First-principles data

We ran a dielectric-dependent hybrid with spin–orbit coupling on KTaO3/Sr0.5Pb0.5HfO3 on Sr0.5Pb0.5HfO3(001) (remark: this method failed a lab check: barrier for electrons) and found that its conduction band step from the first layer to the second layer is 1.466 eV.

We ran HSE06 with spin–orbit coupling on Si0.5625Ge0.4375/Si0.96875Sn0.03125 on Si(001) and found that its conduction band step from the first layer to the second layer is -0.162 eV, its valence band step from the second layer to the first layer is 0.316 eV, its calculated E_g(first layer) is 0.816 eV and its calculated E_g(second layer) is 0.971 eV.

When AlAs0.1875Sb0.8125/Al0.1875Ga0.8125Sb on InAs(001) is calculated with HSE06 with spin–orbit coupling, the conduction band step from the first layer to the second layer is -0.173 eV, the valence band step from the second layer to the first layer is -0.488 eV, the calculated E_g(first layer) is 1.472 eV and the calculated E_g(second layer) is 0.810 eV.

We ran a dielectric-dependent hybrid with spin–orbit coupling on the interface of SrHfₓTi₁₋ₓO₃ (x = 0.5) with AgNbO₃ on KTa₀.₇₅Nb₀.₂₅O₃(001) (remark: this method failed a lab check: barrier for electrons) and found that its conduction band step from the first layer to the second layer is -1.454 eV.

We ran HSE06 with spin–orbit coupling on the interface of GaSb with InₓAl₁₋ₓAs (x = 0.875) on InAs(001) and found that its conduction band step from the first layer to the second layer is -0.749 eV, its valence band step from the second layer to the first layer is 0.625 eV, its calculated E_g(first layer) is 0.610 eV and its calculated E_g(second layer) is 0.487 eV.

We ran a dielectric-dependent hybrid with spin–orbit coupling on LaYO3/PbZr0.75Sn0.25O3 on PbZr0.75Sn0.25O3(001) (remark: this method failed a lab check: barrier for electrons) and found that its conduction band step from the first layer to the second layer is -2.578 eV.

We ran HSE06 with spin–orbit coupling on the interface of Ge with Si₁₋ₓGeₓ (x = 0.4375) on Si(001) and found that its conduction band step from the first layer to the second layer is -0.244 eV, its valence band step from the second layer to the first layer is 0.606 eV, its calculated E_g(first layer) is 0.455 eV and its calculated E_g(second layer) is 0.816 eV.

When the interface of La₀.₅Bi₀.₅Sc₀.₅Y₀.₅O₃ with BiScO₃ on La₀.₅Bi₀.₅Sc₀.₅Y₀.₅O₃(001) is calculated with a dielectric-dependent hybrid with spin–orbit coupling (remark: this method failed a lab check: barrier for electrons), the conduction band step from the first layer to the second layer is -0.521 eV.

When the interface of CdTe with Hg₀.₅Cd₀.₃₇₅Mg₀.₁₂₅Te on CdTe(110) is calculated with HSE06 with spin–orbit coupling, the conduction band step from the first layer to the second layer is -0.477 eV, the valence band step from the second layer to the first layer is -0.167 eV, the calculated E_g(first layer) is 1.266 eV and the calculated E_g(second layer) is 0.623 eV.

When the interface of GaN with AlₓGa₁₋ₓN (x = 0.1875) on GaN(0001) is calculated with HSE06 with spin–orbit coupling, the conduction band step from the first layer to the second layer is 0.202 eV, the calculated E_g(first layer) is 3.223 eV and the calculated E_g(second layer) is 3.572 eV.

We ran a dielectric-dependent hybrid with spin–orbit coupling on CaHf0.75Ti0.25O3/KNbO3 on SrTiO3(001) (remark: this method failed a lab check: barrier for electrons) and found that its conduction band step from the first layer to the second layer is -1.948 eV.

We ran HSE06 with spin–orbit coupling on Cd0.8125Mg0.1875S0.125Te0.875/Zn0.0625Mg0.9375Te on Zn0.0625Mg0.9375Te(001) and found that its conduction band step from the first layer to the second layer is 0.980 eV, its valence band step from the second layer to the first layer is 0.486 eV, its calculated E_g(first layer) is 1.423 eV and its calculated E_g(second layer) is 2.889 eV.

We ran a dielectric-dependent hybrid with spin–orbit coupling on the interface of NaTaO₃ with YScO₃ on AgTaO₃(001) (remark: this method failed a lab check: barrier for electrons) and found that its conduction band step from the first layer to the second layer is 2.679 eV.

When the interface of ZnₓCd₁₋ₓSe (x = 0.1875) with Zn₀.₃₇₅Cd₀.₁₂₅Mg₀.₅Se on Zn₀.₁₂₅Cd₀.₈₇₅Se(001) is calculated with HSE06 with spin–orbit coupling, the conduction band step from the first layer to the second layer is 0.724 eV, the valence band step from the second layer to the first layer is 0.276 eV, the calculated E_g(first layer) is 1.48 eV and the calculated E_g(second layer) is 2.48 eV.

We ran HSE06 with spin–orbit coupling on the interface of InP with In₀.₃₁₂₅Al₀.₆₂₅Ga₀.₀₆₂₅As on InP(001) and found that its conduction band step from the first layer to the second layer is 0.389 eV, its valence band step from the second layer to the first layer is -0.180 eV, its calculated E_g(first layer) is 1.384 eV and its calculated E_g(second layer) is 1.593 eV.